First-principles data

Calculations on NaAuS2 [P4/mbm] with r²SCAN yield a calculated density of 5.45 g/cm3, an energy relative to competing phases of 53 meV/atom and an atomization energy per atom of 3.18 eV per atom.

Calculations on KCuZrTe3 [Cmcm] with r2SCAN+rVV10 yield a calculated density of 5.53 g/cm3, an energy relative to competing phases of -31 meV/atom, an atomization energy per atom of 4.04 eV per atom and a N(EF) of 0.05 per eV per atom.

Calculations on TiNb2Ge2 [Cmmm] with r²SCAN yield a calculated density of 7.65 g/cm3, an energy relative to competing phases of 17 meV/atom, an atomization energy per atom of 5.65 eV per atom and a N(EF) of 0.32 per eV per atom.

With r²SCAN, we obtain for Li5OCl3 [Cmcm] (no spin) a calculated density of 2.02 g/cm3 and an atomization energy per atom of 3.63 eV per atom.

Calculations on Th2Se3S [P-62m] with r2SCAN+rVV10 yield a calculated density of 8.32 g/cm3, an energy relative to competing phases of 14 meV/atom and an atomization energy per atom of 6.11 eV per atom.

Calculations on MgRuO4 [I41md] with r²SCAN yield a calculated density of 4.91 g/cm3, an atomization energy per atom of 4.80 eV per atom and a N(EF) of 0.162 per eV per atom.

Calculations on La4PSe3 [Pm-3m] with PBEsol yield a calculated density of 6.318 g/cm3, an average nearest-neighbor distance ⟨dNN⟩ of 3.002 Å, a lattice constant a of 6.004 Å, a mean Se–neighbor distance (6 nearest neighbors) of 3.002 Å and a mean P–neighbor distance (6 nearest neighbors) of 3.002 Å.

Calculations on half-Heusler MgCuBi [F-43m] with r2SCAN+rVV10 yield a calculated density of 7.77 g/cm3, an energy relative to competing phases of 27 meV/atom, an atomization energy per atom of 2.98 eV per atom and a N(EF) of 0.15 per eV per atom.

With r²SCAN, we obtain for WTaN2 [P3m1] a calculated density of 13.16 g/cm3, an average nearest-neighbor distance ⟨dNN⟩ of 1.963 Å, a lattice constant a of 3.047 Å, a c of 6.164 Å and an average Ta-site bond length (4 nearest neighbors) of 2.047 Å.

With r²SCAN, we obtain for UNpCo2 [P213] a calculated density of 16.06 g/cm3, an energy relative to competing phases of 38 meV/atom, an atomization energy per atom of 4.87 eV per atom and a N(EF) of 1.09 per eV per atom.

Calculations on As2Te2Se [R-3m] with r2SCAN+D4 yield a calculated density of 5.99 g/cm3 and an energy relative to competing phases of 5 meV/atom.

Calculations on Ca3SbBO3 [P63/mmc] with r²SCAN yield a calculated density of 3.43 g/cm3, an energy relative to competing phases of -42 meV/atom and an atomization energy per atom of 5.54 eV per atom.

With r²SCAN, we obtain for Li7Pt4SnSb3 [R3m] a calculated density of 8.85 g/cm3, an energy relative to competing phases of 7 meV/atom, an atomization energy per atom of 3.69 eV per atom and a N(EF) of 0.35 per eV per atom.

With r2SCAN+rVV10, we obtain for Ca2InN [Cmcm] a calculated density of 4.01 g/cm3, an energy relative to competing phases of -17 meV/atom, an atomization energy per atom of 3.84 eV per atom and a N(EF) of 0.28 per eV per atom. Experimentally, Ca2InN (orthorhombic) has a density of 3.915 g/cm³ (single crystal, 160 K, X-ray density from lattice parameters).

With r²SCAN, we obtain for HfNb2Si [I-4] a calculated density of 9.10 g/cm3, an atomization energy per atom of 6.46 eV per atom and a N(EF) of 0.67 per eV per atom.

With r²SCAN, we obtain for PrMn2As3O12 [P2] a calculated density of 5.42 g/cm3 and an energy relative to competing phases of 41 meV/atom.

With r²SCAN, we obtain for AlPO4 [P-43n] a calculated density of 1.74 g/cm3, an energy relative to competing phases of 17 meV/atom and an atomization energy per atom of 5.90 eV per atom. When AlPO4 (berlinite, P3121) is measured, the density is 2.618 g/cm³ (calculated from X-ray cell).

With PBE, we obtain for half-Heusler LiZnAs [F-43m] a calculated density of 4.61 g/cm3 and an atomization energy per atom of 2.42 eV per atom. As measured, LiZnAs (F-43m) has a density of 4.58 g/cm³ (zincblende).

With r2SCAN+D4, we obtain for TiSbI3Br4 [P63mc] a calculated density of 3.90 g/cm3 and an energy relative to competing phases of 26 meV/atom.

Calculations on TlCuZrS3 [Cmcm] with r²SCAN yield a calculated density of 5.81 g/cm3, an energy relative to competing phases of -29 meV/atom and an atomization energy per atom of 4.60 eV per atom.

With r2SCAN+rVV10, we obtain for TlMgCl3 [Pnma] a calculated density of 4.62 g/cm3, an energy relative to competing phases of 11 meV/atom and an atomization energy per atom of 3.46 eV per atom.

Calculations on BaCdAsF [P4/nmm] with r²SCAN yield a calculated density of 6.08 g/cm3, an energy relative to competing phases of -20 meV/atom and an atomization energy per atom of 3.81 eV per atom.

Calculations on HfS2 [P63mc] with r2SCAN+rVV10 yield a calculated density of 5.93 g/cm3, an energy relative to competing phases of -83 meV/atom and an atomization energy per atom of 6.08 eV per atom. As measured, HfS2 (hexagonal, P-3m1) has a density of 6 g/cm³.

Calculations on Rb4Mn3F12 [Cmmm] with r2SCAN+U yield a calculated density of 4.07 g/cm3 and an energy relative to competing phases of -12 meV/atom.

With r²SCAN, we obtain for KMgP [P4/nmm] a calculated density of 2.10 g/cm3, an energy relative to competing phases of -167 meV/atom and an atomization energy per atom of 2.79 eV per atom.

Calculations on KBaCo2O4 [P21] with r2SCAN+U yield a calculated density of 4.60 g/cm3 and an energy relative to competing phases of 37 meV/atom.

Calculations on Fe2HfSi [Fm-3m] with r²SCAN yield a calculated density of 10.54 g/cm3 and an atomization energy per atom of 5.41 eV per atom.

With r²SCAN, we obtain for LiMgP [P63mc] a calculated density of 1.91 g/cm3, an energy relative to competing phases of 101 meV/atom and an atomization energy per atom of 3.02 eV per atom.

With r²SCAN, we obtain for Li2Ni3MnO8 [R-3m] a calculated density of 4.74 g/cm3, an atomization energy per atom of 4.64 eV per atom and a N(EF) of 0.302 per eV per atom.

With r2SCAN+U, we obtain for K2MnVO4 [Pc] a calculated density of 3.16 g/cm3 and an energy relative to competing phases of 74 meV/atom.

Calculations on Zr2NbTc3 [P-3m1] with r2SCAN+rVV10 yield a calculated density of 9.33 g/cm3, an energy relative to competing phases of 3 meV/atom, an atomization energy per atom of 6.86 eV per atom and a N(EF) of 0.82 per eV per atom.

With r²SCAN, we obtain for elpasolite Cs2NaLaF6 [Fm-3m] a calculated density of 4.54 g/cm3 and an atomization energy per atom of 4.70 eV per atom.